Computed values

## SrBePH (space group P4/nmm)
derived from G0W0 with the Bethe-Salpeter equation (from r2SCAN) results
calculated distance of the optical gap E_opt from 3.1 eV: 1.01 eV